{"compound": "LaRhAl4Ge2", "space_group": "P4/mmm, tetragonal", "method": "DFT (r2SCAN)", "field gradient Vzz (Al) [×10²¹ V/m²]": 3.37, "field gradient's asymmetry (Al)": 0.93, "quadrupole coupling size (Al) [MHz]": 12.0, "highest NQR line (Al) [MHz]": 3.20, "field gradient Vzz (Ge) [×10²¹ V/m²]": 5.01, "field gradient's asymmetry (Ge)": 0.00}
{"compound": "Cu3TaTe3Se", "space_group": "R3m, rhombohedral", "method": "r2SCAN+rVV10 and r2SCAN", "remark": "signs depend on the cell's orientation", "piezoelectric strain coefficient (d15) [pC/N]": 3.2, "piezoelectric strain coefficient (d22) [pC/N]": 1.2, "piezoelectric strain coefficient (d31) [pC/N]": 0.8, "piezoelectric strain coefficient (d33) [pC/N]": -3.2}
{"compound": "BaNiRuP2", "space_group": "I-4m2, tetragonal", "method": "DFT (r2SCAN)", "absorption of a small sphere in water (400 to 700 nm) [μm²/μm³]": 20, "absorption of a small sphere in water (700 to 1350 nm) [μm²/μm³]": 9.0}
{"compound": "BaWO4-II", "system": "CB electrons", "method": "r2SCAN with spin–orbit coupling", "remark": "The electrons are so heavy that they may hop rather than move in bands, which the calculation assumes", "Seebeck coefficient at 900 K (doping 1e+18 per cm³) [μV/K]": -765, "Seebeck coefficient at 900 K (doping 1e+19 per cm³) [μV/K]": -566, "Seebeck coefficient at 900 K (doping 1e+20 per cm³) [μV/K]": -368, "Seebeck coefficient at 900 K (doping 1e+21 per cm³) [μV/K]": -167}
{"compound": "Ge2SiS4", "space_group": "P2_1/c, monoclinic", "system": "holes", "method": "r2SCAN with spin–orbit coupling", "Seebeck coefficient at 600 K (doping 1e+18 per cm³) [μV/K]": 704, "Seebeck coefficient at 600 K (doping 1e+19 per cm³) [μV/K]": 505, "Seebeck coefficient at 600 K (doping 1e+20 per cm³) [μV/K]": 307, "Seebeck coefficient at 600 K (doping 1e+21 per cm³) [μV/K]": 116}
{"compound": "CsRbPdI4", "space_group": "Pmmm, orthorhombic", "method": "r2SCAN+rVV10 shifted to the HSE06 gap", "calculated onset above band gap [eV]": 0.90, "onset of direct absorption at 10 per μm [eV]": 2.95, "direct absorption at 589 nm [per μm]": 0.00, "efficiency of an ideal solar cell 0.5 μm thick by direct absorption [%]": 5.4}
{"compound": "TaMo2W3Al2", "space_group": "C2", "method": "EAM (force field)", "volume [Å³/atom]": 16.9}
{"compound": "BaSi2O5(100) grown on WSe2(0001)", "method": "r2SCAN+rVV10 with HSE06 band edges", "valence offset (film less substrate) [eV]": -0.91, "conduction offset (film less substrate) [eV]": 4.36}
{"compound": "LiMn2Pt2Ga", "space_group": "Pmmm, orthorhombic", "method": "DFT (r2SCAN)", "shear modulus [GPa]": 54, "Young's modulus [GPa]": 141}
{"compound": "CaYRu2Si4", "space_group": "Pm, monoclinic", "method": "DFT (r2SCAN)", "permittivity at 633 nm (ε1)": 4.4, "permittivity at 633 nm (ε2)": 13}
{"compound": "ferroelectric orthorhombic ZrO2", "system": "(010) biaxial strain, ε = +3%", "method": "rigid-ion Morse (force field)", "energy relative to the unstrained cell [meV/atom]": 29.68, "mean in-plane stress, positive in tension [GPa]": 10.87}
{"compound": "monolayer InSe on Bi(01-12)", "method": "r2SCAN+rVV10", "unrelaxed work of separation [J/m²]": 0.284, "spacing [Å]": 3.56, "work function of the contact [eV]": 4.11, "change of vacuum level on adding the sheet [eV]": 0.138}